Calculated properties

compound; space group; system; theory; result
NaCeO2; I41/amd, no. 141; -; DFT-r2SCAN; magnetic moment per atom 0.00 Bohr magnetons per atom
HfNI; R-3m; -; r2SCAN+D4; "crystal density 8.47 g/cm³; energy above the convex hull of competing phases 53 meV per atom"
Cs3LaI6; P42/m, no. 84; -; r2SCAN+rVV10; "shear modulus 7 GPa; Young's modulus of elasticity 17 GPa"
SrTiO3; Amm2; neutral Ti vacancy, 30-atom cell; DFT-PBEsol; "average outward movement of the atoms coordinating the defect site 0.094 Å; largest displacement of a host atom 0.174 Å"